Calculated properties

Nb (110) (Im-3m) on top of YN (100) (Fm-3m) / r²SCAN+rVV10 / minimum atom–atom distance between film and substrate 2.12 Å / interface dipole potential 1.94 eV
P3121 GeO2(10-11) on I41/a ZrGeO4(001) / r²SCAN+rVV10 / minimum atom–atom distance between film and substrate 1.83 Å
YSb (100) (Fm-3m) on top of RuAl$_{2}$ (111) (Fddd) / r²SCAN+rVV10 / minimum atom–atom distance between film and substrate 2.58 Å / interface dipole potential -0.29 eV
Bi (0001) (R-3m) on top of ZnGeP$_{2}$ (110) (I-42d) / r²SCAN+rVV10 / minimum atom–atom distance between film and substrate 2.87 Å / interface dipole potential -1.09 eV
Cmcm ZrSi2(010) on P21/c HfO2(10-1) / r²SCAN+rVV10 / minimum atom–atom distance between film and substrate 1.89 Å / interface dipole potential 1.06 eV
Pm-3m NiAl(110) on F-43m ZnS(110) / r²SCAN+rVV10 / minimum atom–atom distance between film and substrate 2.27 Å / interface dipole potential 0.241 eV
TiSi (001) (Pnma) on top of In$_{2}$Si$_{2}$O$_{7}$ (110) (C2/m) / r²SCAN+rVV10 / minimum atom–atom distance between film and substrate 1.76 Å / interface dipole potential -0.48 eV
P4/nmm NdSF(001) on I-4 Cu2ZnSnS4(001), fit 2 / r²SCAN+rVV10 / minimum atom–atom distance between film and substrate 2.45 Å
R3c BiAlO3(11-20) on R-3c LaAlO3(10-14) / r²SCAN+rVV10 / minimum atom–atom distance between film and substrate 1.87 Å
Bi (01-12) (R-3m) on top of BaAgSb (10-10) (P6$_{3}$/mmc) / r²SCAN+rVV10 / minimum atom–atom distance between film and substrate 2.94 Å / interface dipole potential 0.40 eV
Cmcm NbB(010) on P42/nmc HfO2(001) / r²SCAN+rVV10 / minimum atom–atom distance between film and substrate 2.03 Å / interface dipole potential -0.33 eV
Fm-3m ZrN(100) on I4/mmm SrO2(001) / r²SCAN+rVV10 / minimum atom–atom distance between film and substrate 1.81 Å / interface dipole potential -3.07 eV
Pm-3m ScAl3(100) on Fm-3m Mg2Sn(111) / r²SCAN+rVV10 / minimum atom–atom distance between film and substrate 2.70 Å / interface dipole potential 0.49 eV
Cr$_{3}$C (011) (Pnma) on top of Cu$_{2}$SnS$_{3}$ (010) (Cc) / r²SCAN+rVV10 / minimum atom–atom distance between film and substrate 2.21 Å / interface dipole potential -0.198 eV
TiAl (110) (P4/mmm) on top of Al$_{2}$O$_{3}$ (100) (C2/m) / r²SCAN+rVV10 / minimum atom–atom distance between film and substrate 2.22 Å / interface dipole potential 1.27 eV
NbN (10-10) (P-6m2) on top of TaN (10-10) (P-6m2), coincidence cell 3 / r²SCAN+rVV10 / minimum atom–atom distance between film and substrate 2.21 Å
TiN (100) (Fm-3m) on top of Ge (100) (Fd-3m) / r²SCAN+rVV10 / minimum atom–atom distance between film and substrate 2.65 Å / interface dipole potential -1.88 eV
Fm-3m CoSi2(111) on P4mm PbTiO3(100) / r²SCAN+rVV10 / minimum atom–atom distance between film and substrate 1.70 Å / interface dipole potential 1.58 eV
Co$_{2}$B (110) (I4/mcm) on top of InN (0001)A (P6$_{3}$mc) / r²SCAN+rVV10 / minimum atom–atom distance between film and substrate 1.83 Å / interface dipole potential 0.15 eV
Zr$_{2}$N$_{2}$S (0001) (P6$_{3}$/mmc) on top of SiO$_{2}$ (101) (P4$_{1}$2$_{1}$2) / r²SCAN+rVV10 / minimum atom–atom distance between film and substrate 1.71 Å / interface dipole potential -2.78 eV
Im-3m Ta(110) on Pnma Zr3N4(101) / r²SCAN+rVV10 / minimum atom–atom distance between film and substrate 2.07 Å / interface dipole potential 1.82 eV
TiSi (001) (Pnma) on top of HfO$_{2}$ (10-1) (P2$_{1}$/c) / r²SCAN+rVV10 / minimum atom–atom distance between film and substrate 1.73 Å / interface dipole potential 0.70 eV
Nb$_{5}$B$_{6}$ (010) (Cmmm) on top of BaZnOS (010) (Cmcm) / r²SCAN+rVV10 / minimum atom–atom distance between film and substrate 2.47 Å / interface dipole potential 0.66 eV
TiSi$_{2}$ (010) (Cmcm) on top of Bi$_{2}$In$_{4}$S$_{9}$ (100) (P2$_{1}$/m) / r²SCAN+rVV10 / minimum atom–atom distance between film and substrate 2.26 Å / interface dipole potential -1.67 eV